Pb5Si3Ge2 (Cm) by r²SCAN -> average distance from the Pb site to its 4 nearest neighbors 2.860 Å